{"compound": "BaAu₂Se₂", "space_group": "I4₁/amd, tetragonal", "system": "conduction electrons", "method": "HSE06 + SOC", "Seebeck coefficient at 600 K (doping 1e+18 per cm³) [μV/K]": -540, "Seebeck coefficient at 600 K (doping 1e+19 per cm³) [μV/K]": -343, "Seebeck coefficient at 600 K (doping 1e+20 per cm³) [μV/K]": -159, "Seebeck coefficient at 600 K (doping 1e+21 per cm³) [μV/K]": -49}
{"compound": "Cu₂CdGeTe₂S₂", "space_group": "Fmm2, orthorhombic", "system": "hole-type charge carriers", "method": "r2SCAN + SOC", "remark": "The undoped crystal's own electrons and holes change the coefficient by 10 μV/K or more up to 10¹⁸ per cm³ at 300 K, up to 10¹⁹ at 600 K and up to 10²⁰ at 900 K, and the second set's often at heavier doping and lower temperature too. Those values, of which some even have their sign reversed, hang on the gap, and on giving electrons and holes the same relaxation time. r2SCAN usually makes a gap too narrow. HSE06 gives these bands a gap of 0.72 eV", "Seebeck coefficient at 600 K (doping 1e+18 per cm³) [μV/K]": -62, "Seebeck coefficient at 600 K (doping 1e+19 per cm³) [μV/K]": 218, "Seebeck coefficient at 600 K (doping 1e+20 per cm³) [μV/K]": 252, "Seebeck coefficient at 600 K (doping 1e+21 per cm³) [μV/K]": 113}
{"compound": "PtAs2", "space_group": "Pa-3", "system": "electrons", "method": "HSE06 + SOC", "Seebeck coefficient at 600 K (doping 1e+18 per cm³) [μV/K]": -451, "Seebeck coefficient at 600 K (doping 1e+19 per cm³) [μV/K]": -267, "Seebeck coefficient at 600 K (doping 1e+20 per cm³) [μV/K]": -122, "Seebeck coefficient at 600 K (doping 1e+21 per cm³) [μV/K]": -74}
{"compound": "Li₆TeO₆", "space_group": "R3̄, rhombohedral", "system": "hole-type charge carriers", "method": "HSE06 + SOC", "Seebeck coefficient at 600 K (doping 1e+18 per cm³) [μV/K]": 854, "Seebeck coefficient at 600 K (doping 1e+19 per cm³) [μV/K]": 656, "Seebeck coefficient at 600 K (doping 1e+20 per cm³) [μV/K]": 457, "Seebeck coefficient at 600 K (doping 1e+21 per cm³) [μV/K]": 256}
{"compound": "LiTaO3", "space_group": "P-1", "system": "electrons", "method": "HSE06 + SOC", "Seebeck coefficient at 600 K (doping 1e+18 per cm³) [μV/K]": -831, "Seebeck coefficient at 600 K (doping 1e+19 per cm³) [μV/K]": -632, "Seebeck coefficient at 600 K (doping 1e+20 per cm³) [μV/K]": -434, "Seebeck coefficient at 600 K (doping 1e+21 per cm³) [μV/K]": -235}
{"compound": "Bi₃ScSe₆", "space_group": "P2₁/m, monoclinic", "system": "hole-type charge carriers", "method": "HSE06 + SOC", "Seebeck coefficient at 600 K (doping 1e+18 per cm³) [μV/K]": 414, "Seebeck coefficient at 600 K (doping 1e+19 per cm³) [μV/K]": 368, "Seebeck coefficient at 600 K (doping 1e+20 per cm³) [μV/K]": 182, "Seebeck coefficient at 600 K (doping 1e+21 per cm³) [μV/K]": 71}
{"compound": "Cu₂CdSiTeSe₃", "space_group": "Cm, monoclinic", "system": "conduction electrons", "method": "r2SCAN + SOC", "remark": "The undoped crystal's own electrons and holes change the coefficient by 10 μV/K or more up to 10¹⁸ per cm³ at 900 K, and the second set's often at heavier doping and lower temperature too. Those values hang on the gap, and on giving electrons and holes the same relaxation time. r2SCAN usually makes a gap too narrow. HSE06 gives these bands a gap of 1.28 eV", "Seebeck coefficient at 600 K (doping 1e+18 per cm³) [μV/K]": -315, "Seebeck coefficient at 600 K (doping 1e+19 per cm³) [μV/K]": -149, "Seebeck coefficient at 600 K (doping 1e+20 per cm³) [μV/K]": -81}
{"compound": "PtGeSe₃", "space_group": "C2/m, monoclinic", "system": "hole-type charge carriers", "method": "HSE06 + SOC", "Seebeck coefficient at 600 K (doping 1e+18 per cm³) [μV/K]": 564, "Seebeck coefficient at 600 K (doping 1e+19 per cm³) [μV/K]": 367, "Seebeck coefficient at 600 K (doping 1e+20 per cm³) [μV/K]": 177, "Seebeck coefficient at 600 K (doping 1e+21 per cm³) [μV/K]": 42}
{"compound": "In₄GeSb₂Te", "space_group": "I4̄2m, tetragonal", "system": "hole-type charge carriers", "method": "HSE06 + SOC", "Seebeck coefficient at 600 K (doping 1e+18 per cm³) [μV/K]": 130, "Seebeck coefficient at 600 K (doping 1e+19 per cm³) [μV/K]": 305, "Seebeck coefficient at 600 K (doping 1e+20 per cm³) [μV/K]": 146, "Seebeck coefficient at 600 K (doping 1e+21 per cm³) [μV/K]": 56}
{"compound": "Rb₃Sc(OH)₆", "space_group": "R3̄c, rhombohedral", "system": "hole-type charge carriers", "method": "HSE06 + SOC", "remark": "The holes are so heavy that they may hop rather than move in bands, which the calculation assumes", "Seebeck coefficient at 600 K (doping 1e+18 per cm³) [μV/K]": 843, "Seebeck coefficient at 600 K (doping 1e+19 per cm³) [μV/K]": 644, "Seebeck coefficient at 600 K (doping 1e+20 per cm³) [μV/K]": 446, "Seebeck coefficient at 600 K (doping 1e+21 per cm³) [μV/K]": 248}
{"compound": "YBS3", "space_group": "P21/c", "system": "electrons", "method": "r2SCAN + SOC", "Seebeck coefficient at 600 K (doping 1e+18 per cm³) [μV/K]": -688, "Seebeck coefficient at 600 K (doping 1e+19 per cm³) [μV/K]": -490, "Seebeck coefficient at 600 K (doping 1e+20 per cm³) [μV/K]": -297, "Seebeck coefficient at 600 K (doping 1e+21 per cm³) [μV/K]": -122}
{"compound": "rock-salt CaPo", "system": "conduction electrons", "method": "HSE06 + SOC", "Seebeck coefficient at 600 K (doping 1e+18 per cm³) [μV/K]": -566, "Seebeck coefficient at 600 K (doping 1e+19 per cm³) [μV/K]": -369, "Seebeck coefficient at 600 K (doping 1e+20 per cm³) [μV/K]": -182, "Seebeck coefficient at 600 K (doping 1e+21 per cm³) [μV/K]": -56}